Computed values

1. FeNi$_{2}$Pd$_{6}$ (space group Fmmm, orthorhombic): r²SCAN total magnetic moment per formula unit 7.16 μB
2. NiCuBe2 (space group Fm-3m): r²SCAN total magnetic moment 0.00 μB per formula unit
3. selenium dioxide (space group Pm, monoclinic): r²SCAN+rVV10 net magnetic moment 0.00 μB/formula unit
4. K$_{2}$PdH$_{4}$ (space group P4/mmm, tetragonal): r²SCANh magnetic moment per formula unit 0.00 μB
5. LiB$_{2}$C$_{2}$ (space group P$\bar{3}$m1, trigonal): r²SCAN+rVV10 magnetic moment per formula unit 0.00 μB
6. MoSI (space group P$\bar{1}$, triclinic): r²SCAN net magnetic moment 0.00 μB/formula unit
7. LaB2C2 (space group P4/mbm): r²SCAN net moment 0.00 μB/formula unit
8. rutile MnF2 (space group P42/mnm): r²SCAN magnetic moment per formula unit 0.00 μB
9. BaSrSn (space group Pnma, orthorhombic): PBEsol net moment 0.00 μB/formula unit
10. Y6B (space group Cmcm): r²SCAN magnetic moment 0.00 μB per formula unit
11. RbSnBi (space group C222$_{1}$, orthorhombic): r²SCAN total magnetic moment per formula unit 0.00 μB
12. Ca$_{4}$Fe$_{9}$O$_{17}$ (space group P1, triclinic): r²SCAN+U total magnetic moment 0.00 μB/formula unit